Zr5Zn4Al (space group P4/mmm) by r2SCAN → zirconium 4d density of states at the Fermi energy per eV per zirconium atom 0.72, zinc 3d density of states at the Fermi energy per eV per zinc atom 0.009, aluminum 3p density of states at the Fermi energy per eV per aluminum atom 0.10
ZnAgLa2 (space group Fm-3m, #225) by r2SCAN → R at λ = 450 nm 54 %, R at λ = 550 nm 57 %, R at λ = 633 nm 56 %, R at λ = 650 nm 56 %
HfSn2S4 (space group Pbam), (010) surface by r²SCAN+rVV10 → specific surface energy 0.3 J/m²
HfYF7 (space group P2_1, #4) by r²SCAN+SOC → spin-splitting energy ΔE (VB) 1 meV, magnitude of the conduction-band spin splitting 14 meV, spin-splitting strength α in the conduction band 0.08 eV Å
fcc Ag(111) contact to antifluorite Na2Te(111) by r²SCAN+rVV10 with HSE06 band edges (remark: this method failed a lab check: a barrier's change between two metals on one substrate) → E_c − E_F at the interface 0.814 eV, E_F − E_v at the interface 1.91 eV
Os2Pu (space group Fd-3m, #227) by SOGGA → bulk modulus K 254 GPa
Sn2Hf6O (space group P4/mnc, #128) by r2SCAN → E_f -0.8 eV atom⁻¹
PdRh4 (space group Immm, #71) by r2SCAN → palladium electric field gradient (V_zz) -2.18 ×10²¹ V/m², EFG asymmetry parameter η at the Pd site 0.03, absolute value of eQV_zz/h at the palladium nucleus 34.7 MHz, position of the highest-frequency peak in the palladium NQR spectrum 10.4 MHz
ZrNp3Cs3Se8 (space group R-3m, #166) by r²SCAN+rVV10 shifted to the HSE06 gap → computed onset energy in excess of the band gap E_g 0.26 eV, direct absorption edge (α = 10 μm⁻¹) 1.80 eV, 589 nm absorption coefficient due to k-conserving transitions 14 per μm, η_max of an ideal 0.5 μm thick solar cell (direct transitions only) 25.1 %
In4Co2Tc (space group P4/mmm, #123) by r²SCAN+DMFT at 600 K with a fixed double counting → relative change in resistivity for a tenfold reduction in the assumed scattering rate 78 %
V4InSnC2 (space group P-6m2) by PBEsol → min. optical phonon freq. at Γ (imag. as negative) 72.32 cm-1
Ga2FeS4 (space group P-42m, #111), in the FeGa2Se4 lattice by MACE-MPA-0 (machine-learned potential) → min. optical phonon freq. at Γ (imag. as negative) 96.72 cm-1